First-principles data

Compound, Symmetry, Functional, Result
CsTl2InCl6, R-3, r2SCAN+rVV10, "indium 5s band centre (filled states only, valence band top at zero) -6.25 eV; number of 5p electrons per indium atom in filled states 1.4; number of 3p electrons per chlorine atom in filled states 5.5; chlorine 3p band centre (filled states only, valence band top at zero) -1.46 eV"
AlCrS4Zn, "Imma, orthorhombic", r2SCAN meta-GGA, "sulfur 3p band centre (filled states only, valence band top at zero) -2.72 eV"
PuZn3P3, Cmcm, r2SCAN meta-GGA, "phosphorus 3p band centre (filled states only, valence band top at zero) -3.22 eV"
Cl9Cs3Li2U, "P-3m1, trigonal", r2SCAN+U, "chlorine 3p band centre (filled states only, valence band top at zero) -2.13 eV"
I6In2RbTl, "R3, rhombohedral", r2SCAN+rVV10, "indium 5s band centre (filled states only, valence band top at zero) -4.11 eV; number of 5p electrons per indium atom in filled states 1.4; number of 5p electrons per iodine atom in filled states 5.3; iodine 5p band centre (filled states only, valence band top at zero) -2.17 eV"
CsMnTe3Y, "Cmcm, orthorhombic", r2SCAN+rVV10, "tellurium 5s band centre (filled states only, valence band top at zero) -10.31 eV; number of 5p electrons per tellurium atom in filled states 4.8; tellurium 5p band centre (filled states only, valence band top at zero) -1.76 eV"
Ba2InLaTe5, "Cmc2_1, orthorhombic", r2SCAN+rVV10, "indium 5s band centre (filled states only, valence band top at zero) -5.82 eV; number of 5p electrons per indium atom in filled states 1.8; number of 5s electrons per tellurium atom in filled states 1.8; tellurium 5s band centre (filled states only, valence band top at zero) -10.01 eV; number of 5p electrons per tellurium atom in filled states 4.8; tellurium 5p band centre (filled states only, valence band top at zero) -1.53 eV"
Cl2S2Sn3, "C2/m, monoclinic", r2SCAN+rVV10, "chlorine 3p band centre (filled states only, valence band top at zero) -3.66 eV"
Br6MgPuRb, "P-31c, trigonal", r2SCAN+U, "bromine 4p band centre (filled states only, valence band top at zero) -2.04 eV"
FrPaAs2, R-3m, r2SCAN+rVV10, "arsenic 4p band centre (filled states only, valence band top at zero) -1.22 eV"
AgGaTe3, "C2/c, monoclinic", r2SCAN+rVV10, "tellurium 5s band centre (filled states only, valence band top at zero) -11.52 eV; number of 5p electrons per tellurium atom in filled states 4.2; tellurium 5p band centre (filled states only, valence band top at zero) -3.20 eV"
ordered In2Se0.5S2.5, "Pmmn, orthorhombic", r2SCAN+rVV10, "sulfur 3p band centre (filled states only, valence band top at zero) -2.40 eV"